compound	space group	method	result
rhombohedral BaCa3C4O12	No. 155	r2SCAN	theoretical minimum direct band gap 5.49 eV
monoclinic Sn2MnTl3Te6	No. 12	r2SCAN+rVV10	ħω_p 2.79 eV; root-mean-square Fermi velocity 4.29 ×10⁵ m/s; figure of merit ρ_0λ 29.9 ×10⁻¹⁶ Ω m²; minimum plasma energy ħω_p 2.60 eV; largest principal value of ω_p 3.03 eV; ρλ product along the best axis 25.4 ×10⁻¹⁶ Ω m²